First-principles data

Na2K2SeTe (P4mm)
functional: r2SCAN0
conventional cell volume: 189.0 Å³
number of formula units Z: 1

Hf3MgO (Cmcm)
functional: r²SCAN
conventional cell volume (Z = 4): 355.0 Å³

NiPtCo (Imm2)
functional: GGA-PBEsol
conventional cell volume: 72.72 Å³
number of atoms in the cell: 6
volume per atom: 12.12 Å³

AgCo2GaF8 (C2/m)
functional: r2SCAN+U
conventional cell volume (24 atoms): 301.7 Å³

Cu3IrCd8 (Pm-3m)
functional: BEEF-vdW
conventional cell volume (12 atoms): 267.5 Å³
volume per atom: 22.29 Å³

TcUK2O6 (Fm-3m)
functional: HSE
conventional cell volume: 541.6 Å³
number of formula units Z: 4
volume per atom: 13.54 Å³

MnSi2 (manganese disilicide) (P4/mmm)
functional: OFR2
conventional cell volume: 38.25 Å³
number of atoms in the cell: 3

ZnTl2SiTe4 (I-42m)
functional: r2SCAN+rVV10
conventional cell volume (Z = 2): 483.7 Å³

ordered GaTe0.5Se0.5 (R-3m)
functional: GGA-PBEsol
conventional cell volume (hexagonal axes, 12 atoms): 266.3 Å³

AlNbO4 (Cmmm)
functional: r²SCAN
conventional cell volume (12 atoms): 123.7 Å³

TlIrMnTa (F-43m)
functional: SevenNet-0 (machine-learned potential)
conventional cell volume: 267.4 Å³
number of atoms in the cell: 16
volume per atom: 16.71 Å³

V10Ge3Si3 (Fmm2)
functional: r²SCAN
conventional cell volume: 855.0 Å³
number of formula units Z: 4